DFT results

According to DFT (r2SCAN), La$_3$N$_6$Ta$_2$ in I4/mmm has a bulk modulus K of 172 GPa.

According to DFT (r2SCAN), BiCsF$_6$Zn in P312 (-1% biaxial strain in the (10-10) plane) has a minimum optical phonon frequency ω$_{min}$ at the Γ point (imaginary modes negative) of -59.16 cm-1, a mean high-frequency relative permittivity of 2.220 and an isotropically averaged refractive index n(λ → ∞) of 1.490.

According to DFT (PBEsol), AlGaBr6 in Fm-3m has a calculated electronic band gap of 0.00 eV.

According to DFT (r2SCAN), Hf$_2$O$_{12}$SV$_2$ in Cc has a m*$_h$,∥c of 2.1 m₀ and a hole effective mass along the b axis of 4.3 m₀.

According to DFT (r2SCAN), N$_2$Ti$_3$ in R$\bar{3}$c has an E$_{form}$ of -1.62 eV per atom.

At the DFT (r2SCAN) level, Ag$_3$Ni$_2$O$_4$ in P6$_3$/mmc shows an electronic density of states at the Fermi level N(E$_F$) of 0.43 per eV per atom.

At the r2SCAN+rVV10 level, CsCuPuSe$_3$ in Cmcm shows a mean net atomic charge of Cs from Bader analysis of 0.80 e, a mean net atomic charge of Cu from Bader analysis of 0.37 e, a mean net atomic charge of Pu from Bader analysis of 1.78 e and a mean net atomic charge of Se from Bader analysis of -0.98 e.

At the r2SCAN+rVV10 level, KSbTe$_2$Zr$_2$ in P$\bar{3}$m1 shows a magnetic moment per atom of 0.00 μB per atom.